| crystal | symmetry | functional | remark | result |
|---|---|---|---|---|
| LaGaTe2 | P21/m | r²SCAN+rVV10 | - | hole effective mass along the b axis 0.17 m_0; hole effective mass at 4° from the normal to the ab plane 0.48 m_0; valence-band hole effective mass at an angle of 4° to a 0.83 m_0 |
| Ni$_{3}$Cu | Pmmn | DFT-r2SCAN | - | J$_{s}$ 0.50 T; spin polarization at E$_{F}$ -65 % |
| SrHg$_{2}$In$_{2}$ | I4/mmm | PBEsol with spin–orbit coupling | - | ⟨v_F²⟩^(1/2) 0.87 ×10⁶ m/s; logarithmic average phonon frequency ω$_{log}$ 6.5 meV; ħω̄_2 8.8 meV; product λ⟨ω²⟩ of electron-phonon coupling strength and mean-square phonon energy 38 meV²; phonon energy at which the cumulative electron-phonon coupling λ(ω) reaches half its total 6.0 meV; phonon cutoff energy 19 meV |
| melt-quenched amorphous 60SiO$_{2}$-40ZnO (mol%) | - | r²SCAN+rVV10 | a learned potential made the glass | constant-volume specific heat (harmonic approximation, 500 K) 0.777 J/g·K; constant-volume specific heat (harmonic approximation, 600 K) 0.819 J/g·K |